| Crystal | Symmetry | Method | Result |
|---|---|---|---|
| Rh₅Pd | P4/mmm | PET-MAD-S 1.6 (machine-learned potential) | unit cell volume 83.71 Å³; number of formula units Z 1 |
| CdSSe₄ | Pmn2₁ | r2SCAN+rVV10 | unit cell volume 384.5 Å³; number of atoms in the cell 12 |